DFT results

Ga5PBi2Sb2 (space group R3m)
functional: LDA
cell volume (hexagonal axes, 30 atoms): 815.4 Å³

NiMgSi (space group Pnma, no. 62)
functional: r2SCAN
cell volume (12 atoms): 168.7 Å³
volume per atom: 14.06 Å³

Pt₁₁MnGe₂₄ (space group P2/m, no. 10)
functional: r2SCAN
cell volume: 635.0 Å³
number of formula units Z: 1
volume per atom: 17.64 Å³

AlRh₅ (space group P4/mmm, no. 123)
functional: LDA
cell volume: 79.07 Å³
number of atoms in the cell: 6
volume per atom: 13.18 Å³

RhCeAs (space group Pnma, no. 62)
functional: revTPSS
cell volume (Z = 4): 228.0 Å³

hexagonal WC (space group P6̄m2, no. 187)
functional: PET-MAD-S 1.6 (machine-learned potential)
cell volume: 21.07 Å³
number of atoms in the cell: 2

SrTiTeO6 (space group P-31c)
functional: r2SCAN
cell volume: 250.6 Å³
number of atoms in the cell: 18
volume per atom: 13.92 Å³

ScCuSi2 (space group Cmcm)
functional: r2SCAN
cell volume: 246.1 Å³
number of formula units Z: 4